calcium nickel phosphide (Ca2NiP) in No. 38 by DFT-r2SCAN => wavelength of the dip in R(λ) 410 nm, reflectivity at the dip 27 %
As1 Co2 Te2 in No. 194 by r2SCAN+rVV10 => small-sphere absorption in water over the 400–700 nm range 15 μm²/μm³, small-sphere absorption in water over the 700–1350 nm range 4.7 μm²/μm³
CoGa in contact with AlN(000-1) by r2SCAN with HSE06 band edges (remark: this method failed its lab check) => n-type barrier height 2.23 eV, p-type barrier height 3.38 eV
lithium barium protactinium sulfide (LiBa4Pa3S12) in No. 229 by r2SCAN+rVV10 shifted to the HSE06 gap => α_direct at λ = 589 nm 0.00 per μm, ideal PCE at 0.5 μm absorber thickness (direct transitions only) 8.9 %
W4B3 in C2/m, (111) surface by DFT-r2SCAN => work function Φ 5.05 eV
TiNbSi4 in F222, (110) surface, 6.2 Å film by DFT-r2SCAN => work function Φ 4.21 eV
lanthanum chromium sulfide (LaCrS3) in No. 62 by DFT-r2SCAN => electron occupation of the 5d subshell per lanthanum atom 1.8, electron occupation of the 4f subshell per lanthanum atom 0.2, La 4f-band center vs. VBM (occupied states) -2.27 eV, electron occupation of the 3d subshell per chromium atom 4.7, Cr 3d-band center vs. VBM (occupied states) -2.53 eV, electron occupation of the 3p subshell per sulfur atom 4.7
YScInN3 in Imm2 by DFT-HSE06 => computed E_g^dir 2.746 eV